Simulation summary

Q: What does DFT (r2SCAN) give for Sc2Hf2Hg2InB8 in P3m1, No. 156?
A: The density is 8.98 g/cm³, the cohesive energy is 5.57 eV/atom and the states at Fermi level is 0.199 per eV per atom.

Task: estimate the DFT (r2SCAN) result for ordered Pt4Sn0.5Ge0.5 in C2/m, No. 12.
Answer: density 17.10 g/cm³, mean distance to the nearest neighbour 2.615 Å, lattice constant a 7.854 Å, lattice constant b 7.633 Å, lattice constant c 5.998 Å and β of the conventional cell 108.9 °

Q: What does a learned potential give for amorphous Si91Ta9 oxide?
A: The density is 2.630 g/cm³, the number density is 64.663 atoms/nm³ and the mean coordination of the cations is 4.088.

Task: estimate the DFT (r2SCAN) result for Fe6GeB2 in Immm, No. 71.
Answer: density 7.63 g/cm³

Task: estimate the DFT (r2SCAN) result for ZrTa2O7 in C2/c, No. 15.
Answer: density 7.63 g/cm³, energy above competing phases 19 meV/atom and cohesive energy 7.42 eV/atom

Q: What does r2SCAN+rVV10 give for amorphous Nb35Al7Te58 oxide (remark: a learned potential made the glass)?
A: The density is 4.97 g/cm³.

Q: What does DFT (r2SCAN) give for Ga3SiAs3 in R3, No. 146 (nonmagnetic calculation)?
A: The density is 4.90 g/cm³.

Task: estimate the DFT (r2SCAN) result for CuAl4 in R-3m, No. 166.
Answer: density 3.815 g/cm³, mean distance to the nearest neighbour 2.669 Å, lattice constant a 2.799 Å, lattice constant c 33.00 Å and mean distance from the Cu site to its 6 nearest neighbours 2.582 Å